According to DFT-PBEsol, Pd3Ag [I4/mmm] has a unit-cell volume (8 atoms) of 120.2 Å³.